Computed values

At the r2SCAN level, elpasolite Cs$_2$KAlF$_6$ shows a unit cell volume of 696.4 Å³ and a number of formula units Z of 4. According to r2SCAN, orthorhombic BaLa$_4$O$_6$ in Cmcm, #63 has a cell volume (Z = 4) of 788.5 Å³.